[PBEsol] trigonal CaZn2Bi2 (space group #164), (10-11) slab, 10.4 Å film: surface energy per unit area = 0.30 J/m^2
[r²SCAN+rVV10] ScSe2S (space group Cmcm), (010) surface: surface energy per unit area = 0.20 J/m^2
[r2SCAN] tetragonal Ta5Ge3 (space group #140), (110) slab, half a plane of Ge termination above 2 Ta: surface energy per unit area = 2.20 J/m^2
[r²SCAN+rVV10] monoclinic KCeSiS4 (space group #11), (010) slab, half a plane of S termination above KCeSiS2: surface energy per unit area = 0.41 J/m^2
[r2SCAN] BiZnF6 (space group P-31c), (10-10) surface, ending in ZnF2 over 2 F: surface energy per unit area = 0.43 J/m^2
[rMS-RPBEl] tetragonal CdZn2STe2 (space group #119), (100) slab, 4.2 Å film (remark: doubtful: it includes the strain energy of another functional's geometry): surface energy per unit area = 0.11 J/m^2
[r²SCAN+rVV10] tetragonal La2SbN (space group #129), (101) slab, Sb termination above La: surface energy per unit area = 1.12 J/m^2
[r²SCAN+rVV10] rhombohedral Ag2Ta4O11 (space group #167), (01-12) slab: surface energy per unit area = 1.36 J/m^2
[HSE06] FrLiZnPo2 (space group I-4m2), (100) surface, 4.6 Å film: surface energy per unit area = 0.20 J/m^2
[r2SCAN] Ba6Bi2O11 (space group P1), (1-10) surface: surface energy per unit area = 0.58 J/m^2
[r2SCAN] Sr2Pd2Al (space group Fdd2), (100) surface, ending in half a plane of Al over Sr: surface energy per unit area = 0.85 J/m^2
[PET-OMat-S (machine-learned potential)] Ag2CrGaF8 (space group Cmmm), (010) surface, 11.4 Å film: surface energy per unit area = 0.09 J/m^2